DFT results

matlockite-type strontium chlorofluoride (P4/nmm), v_Cl by r²SCAN with HSE06 band edges → transition level above valence band (+1/0) 5.53 eV, transition level below conduction band (+1/0) 1.84 eV, transition level above valence band (0/-1) 6.60 eV, transition level below conduction band (0/-1) 0.76 eV
CaSi(BO3)2 (R-3), interstitial H by hybrid DFT (HSE06) → transition level above valence band (+1/-1) 4.36 eV, transition level below conduction band (+1/-1) 3.49 eV
hexagonal lanthana (P-3m1), Ge_La–N_O pair by PBE0 (remark: Ge_La–N_O(+5) may not be converged) → transition level above valence band (+5/+3) 1.92 eV
Mg2SeS (P3m1), F_S by r²SCAN with HSE06 band edges → transition level above valence band (+1/0) 3.02 eV, transition level below conduction band (+1/0) 0.83 eV, transition level above valence band (0/-1) 3.39 eV, transition level below conduction band (0/-1) 0.46 eV
quartz (silicon dioxide) (P3221), C_O–Mg_Si pair by hybrid DFT (HSE06) (remark: C_O–Mg_Si(+2) has rearranged away from the named sites; C_O–Mg_Si(+2) may not be converged; C_O–Mg_Si(+1) may not be converged) → transition level above valence band (+2/+1) 3.17 eV, transition level below conduction band (+2/+1) 4.62 eV
cubic barium fluoride (Fm-3m), Na_Ba by hybrid DFT (HSE06) (remark: further charges may be stable) → transition level above valence band (0/-1) 1.49 eV, transition level below conduction band (0/-1) 7.28 eV
Ba3MgSb2O9 (P63/mmc), Sb vacancy by r²SCAN with HSE06 band edges → transition level above valence band (+2/+1) 1.20 eV, transition level below conduction band (+2/+1) 3.61 eV, transition level above valence band (+1/0) 1.25 eV, transition level below conduction band (+1/0) 3.57 eV
Al40O60 glass (at.%), S_Al, arithmetic mean over sites by hybrid DFT (HSE06) (remark: this method failed its lab check; a learned potential made the glass) → transition level above valence band (+3/+1) 1.51 eV, transition level below conduction band (+3/+1) 3.95 eV
4H-silicon carbide (P63mc), Sc at the Si position complexed with vanadium at the Si position by DFT (r2SCAN) → transition level above valence band (+1/0) -0.19 eV, transition level above valence band (0/-1) 1.51 eV, transition level above valence band (-1/-2) 2.47 eV
CaAl2O(BO3)2 (R-3c), v_O, 6a position with (x, y, z) = (0, 0, 0.25) by DD-RSH-CAM (remark: further charges may be stable) → transition level above valence band (+2/0) 4.54 eV, transition level below conduction band (+2/0) 4.90 eV
yttrium(III) carbonate (Y2(CO3)3) (I213), N_O, Wyckoff site 24c, atomic coordinates 0.0, 0.37, 0.27 by hybrid DFT (HSE06) → transition level above valence band (+3/+2) 0.29 eV, transition level below conduction band (+3/+2) 7.44 eV, transition level above valence band (+2/+1) 1.59 eV, transition level below conduction band (+2/+1) 6.14 eV, transition level above valence band (+1/0) 2.72 eV, transition level below conduction band (+1/0) 5.01 eV
Li2B6O9F2 (Cc), O_i by hybrid DFT (HSE06) → transition level above valence band (+1/0) 1.59 eV, transition level below conduction band (+1/0) 6.53 eV, transition level above valence band (0/-1) 3.15 eV, transition level below conduction band (0/-1) 4.96 eV
chalcopyrite ZnGeP2 (I-42d), Fe on Zn's site by hybrid DFT (HSE06) → transition level above valence band (0/-1) 1.38 eV, transition level below conduction band (0/-1) 0.51 eV
YIn3S6 (P21/m), Sn on In's site, site 2e at 0.98 0.25 0.7 by DD-RSH-CAM (remark: further charges may be stable) → transition level above valence band (+1/-1) 1.82 eV, transition level below conduction band (+1/-1) 0.34 eV
Pb3ZrTi2O9 (Pmm2), v_Zr by r²SCAN with HSE06 band edges (remark: further charges may be stable) → transition level above valence band (0/-2) 0.57 eV, transition level below conduction band (0/-2) 2.81 eV, transition level above valence band (-2/-4) 0.61 eV, transition level below conduction band (-2/-4) 2.78 eV
SrCa2BiN (P4/mmm), Gd on Ca's site by hybrid DFT (HSE06) (remark: 4f levels left out) → transition level above valence band (+1/0) 0.83 eV, transition level below conduction band (+1/0) 0.00 eV
RbNa2TmF6 (R3), interstitial H by r²SCAN with HSE06 band edges (remark: 4f levels left out) → transition level above valence band (+1/-1) 5.93 eV, transition level below conduction band (+1/-1) 2.60 eV
HfZr3O8 (I-42m), Zr on Hf's site by DD-RSH-CAM → transition level above valence band (+2/0) 1.94 eV, transition level below conduction band (+2/0) 4.88 eV
aluminum nitride (AlN), H_i–N_i pair by hybrid DFT (HSE06) → transition level above valence band (+2/+1) 0.43 eV, transition level below conduction band (+2/+1) 5.17 eV, transition level above valence band (+1/0) 1.91 eV, transition level below conduction band (+1/0) 3.69 eV, transition level above valence band (0/-2) 4.42 eV, transition level below conduction band (0/-2) 1.18 eV
sphalerite (zinc sulphide), v_Zn by DFT (r2SCAN) (remark: the host may rearrange around v_Zn(+1)) → transition level above valence band (+1/0) -0.13 eV
apatite-type SVAP, Va_O, 6h site at (0.53, 0.13, 0.25) by r²SCAN with HSE06 band edges (remark: further charges may be stable) → transition level above valence band (+2/+1) 3.59 eV, transition level below conduction band (+2/+1) 2.07 eV, transition level above valence band (+1/0) 4.02 eV, transition level below conduction band (+1/0) 1.64 eV
Zn2GaPN4 (I-4), v_N by hybrid DFT (HSE06) (remark: further charges may be stable) → transition level above valence band (+3/+1) 0.52 eV, transition level below conduction band (+3/+1) 3.36 eV, transition level above valence band (+1/0) 2.52 eV, transition level below conduction band (+1/0) 1.36 eV, transition level above valence band (0/-1) 3.04 eV, transition level below conduction band (0/-1) 0.85 eV
CdInPS (R3m), O_P by r²SCAN+rVV10 with HSE06 band edges → transition level above valence band (+1/0) 1.37 eV, transition level below conduction band (+1/0) 0.20 eV
indium(III) phosphide (InP), O_P–Sn_In pair by hybrid DFT (HSE06) → transition level above valence band (+2/0) 0.49 eV, transition level below conduction band (+2/0) 0.86 eV
Ag2CdO4 (I41/a), v_Ag by r²SCAN with HSE06 band edges → transition level above valence band (+3/+2) 0.50 eV, transition level below conduction band (+3/+2) 1.65 eV, transition level above valence band (+2/+1) 1.39 eV, transition level below conduction band (+2/+1) 0.76 eV, transition level above valence band (+1/0) 1.51 eV, transition level below conduction band (+1/0) 0.64 eV
baddeleyite (zirconium dioxide), C_O–Ca_Zr pair by hybrid DFT (HSE06) → transition level above valence band (-1/-2) 3.63 eV, transition level below conduction band (-1/-2) 1.57 eV, transition level above valence band (-2/-4) 3.72 eV, transition level below conduction band (-2/-4) 1.49 eV
CdZn2Te3 (Cc), v_Te, 4a position with (x, y, z) = (0.13, 0.26, 0.87) by r²SCAN+rVV10 with HSE06 band edges (remark: further charges may be stable) → transition level above valence band (+2/0) 0.76 eV, transition level below conduction band (+2/0) 1.25 eV, transition level above valence band (0/-2) 1.49 eV, transition level below conduction band (0/-2) 0.52 eV
NdBi2O4Br (P4/mmm), N_O by r²SCAN with HSE06 band edges (remark: 4f levels left out) → transition level above valence band (0/-1) 1.41 eV, transition level below conduction band (0/-1) 0.73 eV
HfZrO4 (Pc), Ga on Hf's site next to Y on Hf's site, an ordered alloy by DFT (r2SCAN) (remark: the host may rearrange around Ga_Hf–Y_Hf(+2); the host may rearrange around Ga_Hf–Y_Hf(+1)) → transition level above valence band (+2/+1) -0.11 eV
Sr3P6O6N8 (P-3), Si_N, 6g site at (0.03, 0.33, 0.39) by r²SCAN with HSE06 band edges → transition level above valence band (+3/+2) 0.54 eV, transition level below conduction band (+3/+2) 5.47 eV, transition level above valence band (+2/+1) 1.13 eV, transition level below conduction band (+2/+1) 4.88 eV, transition level above valence band (+1/0) 2.59 eV, transition level below conduction band (+1/0) 3.43 eV
Mg2GaPN4 (Pmn21), Mg_Ga by hybrid DFT (HSE06) (remark: further charges may be stable) → transition level above valence band (0/-1) 0.56 eV, transition level below conduction band (0/-1) 3.49 eV
AgZnAsO4 (I-4), Mo_As by hybrid DFT (HSE06) (remark: further charges may be stable) → transition level above valence band (+1/0) 2.72 eV, transition level below conduction band (+1/0) 0.08 eV